Computed values

Compound	Symmetry	System	lab value	Theory	Remark	Result
rhombohedral PdTe	R3m	-	-	r2SCAN	-	spectral reflectance R(λ) at 450 nm 59 %; spectral reflectance R(λ) at 550 nm 60 %; spectral reflectance R(λ) at 633 nm 60 %; spectral reflectance R(λ) at 650 nm 60 %
triclinic InPS$_3$Se	P1	-3% uniaxial strain along [001]	-	r2SCAN	-	minimum optical phonon frequency ω$_{min}$ at the Γ point (imaginary modes negative) 65.99 cm^-1; average electronic part of the relative permittivity 5.463; static refractive index n(0) averaged over directions 2.337
R-Nb$_2$O$_5$	-	-1.5% biaxial strain in the (100) plane	unstrained Nb2O5 (amorphous): band gap 3.4 eV	DD-r2SCANH	-	theoretical bandgap 4.5 eV
rhombohedral Cd$_3$SeTe$_3$Zn	R3m	-	-	r2SCAN	-	mean atomic volume 32 A^3/atom
tetragonal AgMg$_2$Sc	I4/mmm	-	-	r2SCAN	-	V$_{zz}$ at the Sc nucleus -0.85 ×10²¹ V/m²; asymmetry parameter of the electric field gradient at Sc 0.00; magnitude of the Sc quadrupole coupling constant 4.50 MHz; highest-frequency Sc NQR line 0.964 MHz; V$_{zz}$ at the Ag nucleus -1.84 ×10²¹ V/m²; asymmetry parameter of the electric field gradient at Ag 0.00
monoclinic AsO$_5$V	P2$_1$/c	-	-	r2SCAN	-	2p-projected electron count per O site in the occupied bands 4.8; occupied O 2p band centre relative to the VBM -2.33 eV
Ni3Pd4Ga	Im-3m	double counting: fixed, bands: r2scan, kelvin: 600	-	r2SCAN+DMFT at 600 K with a fixed double counting, paramagnetic	-	DMFT-calculated electronic gap of the paramagnet 0.0 eV; largest long-lived local moment along one axis in paramagnetic DMFT 0.50 μ_B; maximum root-mean-square z component of the instantaneous local moment in DMFT 1.03 μ_B
cubic Cd$_7$Te$_8$Zn	F$\bar{4}$3m	substitutional Ag on the Zn site (Ag$_\text{Zn}$)	-	r2SCAN+rVV10, against HSE06's band edges	-	E$_A$ − E$_V$ 0.17 eV; depth of the deepest CTL from the closest band edge 0.17 eV; photon energy ħω_max at the maximum of the defect emission band 1.38 eV; classical carrier capture barrier ΔE$_b$ 8.61 eV
orthorhombic Ca$_2$CuGaNi	Imm2	-	-	r2SCAN	-	3d-projected electron count per Ni site in the occupied bands 9.0; E$_F$-referenced center of mass of the occupied Ni 3d partial DOS -1.61 eV; 3d-projected electron count per Cu site in the occupied bands 9.8; E$_F$-referenced center of mass of the occupied Cu 3d partial DOS -3.25 eV; 4s-projected electron count per Ga site in the occupied bands 1.5; E$_F$-referenced center of mass of the occupied Ga 4s partial DOS -6.47 eV
triclinic Cl$_6$CoMnTl	P1	-	-	r2SCAN+U+rVV10	-	average QTAIM atomic volume of Tl 31.4 Å^3; average QTAIM atomic volume of Co 10.6 Å^3; average QTAIM atomic volume of Mn 9.7 Å^3; average QTAIM atomic volume of Cl 29.5 Å^3
orthorhombic ClH$_2$O$_2$Tm	Pnma	-	-	HSE06	4f levels left out	theoretical band gap of the monolayer 5.79 eV
trigonal KTe$_2$Ti	P$\bar{3}$m1	-	-	r2SCAN	the magnetic order is undecided	net magnetization 0.2 Bohr magnetons per atom
cubic Ba$_2$BiMnO$_6$	Fm$\bar{3}$m	-	-	r2SCAN+U	-	bare Drude plasma energy 2.13 eV; α$_s$ (opaque sample) 69 %; daylight transmittance of a 10 nm film 55 %; average imaginary part of the interband relative permittivity (800–2500 nm) 9.2
orthorhombic CaIn$_2$Ni$_4$Y	Pmm2	-	-	r2SCAN	-	shortest Ni–Ni distance 2.47 Å; shortest Ni–In bond length 2.62 Å; shortest Y–Ni bond length 2.64 Å; shortest Ca–Ni bond length 2.71 Å
FeSi2	Fm-3m	+1% biaxial strain in the (111) plane, other dimensions held	-	PBEsol	-	electronic density of states near the Fermi level (within about 0.2 eV) 0.890 states/eV per atom; Fermi velocity averaged over the Fermi surface 3.999 10⁵ m/s; elastic strain energy 3.076 meV/atom; average of the two in-plane principal stresses (tension taken as positive) 3.872 GPa
monoclinic AlP$_2$S$_7$Tl	C2	-	-	r2SCAN shifted to the HSE06 gap	-	direct absorption edge (α = 1 μm⁻¹) 3.49 eV; theoretical absorption onset relative to the band gap 0.30 eV; direct absorption edge (α = 10 μm⁻¹) 3.93 eV; optical absorption coefficient for vertical transitions at a wavelength of 589 nm 0.00 per μm; photovoltaic efficiency limit of a 0.5 μm film from direct optical transitions 1.2 %
orthorhombic CoGeHf	Pnma	-	-	SevenNet-l3i5 (machine-learned potential)	-	enthalpy of formation -0.7 eV per atom
orthorhombic O$_4$PbSr$_2$	Pbam	-	-	r2SCAN	-	rms atomic displacement of strontium per Cartesian direction at 0 K 0.039 Å; rms atomic displacement of lead per Cartesian direction at 0 K 0.029 Å; rms atomic displacement of oxygen per Cartesian direction at 0 K 0.058 Å
monoclinic CaTe$_5$Ti$_2$	Cm	-	-	r2SCAN	the magnetic order is undecided	net magnetization 0.0 Bohr magnetons per atom
Ba3Si2B6O16	P-1	Be on B's site, site 2i at 0.32 0.76 0.3	-	r2SCAN with HSE06 band edges	-	luminescence band width at 300 K for capture of an electron by the defect with charge 0 0.77 eV
cubic Hg$_3$MgSe$_4$	P$\bar{4}$3m	-	-	HSE06+SOC	-	Seebeck coefficient S (undoped, DOS scattering, 600 K) -507 uV/K; Seebeck coefficient S (undoped, DOS scattering, 900 K) -325 uV/K
orthorhombic F$_3$KLi$_2$	Immm	+1.6% biaxial strain in the (010) plane	-	PET-MAD-S 1.6 (machine-learned potential)	-	minimum optical phonon frequency ω$_{min}$ at the Γ point (imaginary modes negative) 125.7 cm^-1
orthorhombic Ge$_4$Y	Cmmm	-	-	r2SCAN	-	mass per unit volume 6.18 g/cm³; formation energy with respect to competing phases 162 meV/atom; energy of cohesion 4.18 eV per atom; density of states at the Fermi level 0.36 per eV per atom
orthorhombic Ge$_2$Ni$_4$Sc$_3$Si$_2$	Immm	-	-	r2SCAN	-	shortest Ni–Si bond length 2.34 Å; shortest Ni–Ge bond length 2.42 Å; shortest Sc–Si bond length 2.74 Å; shortest Sc–Ge bond length 2.75 Å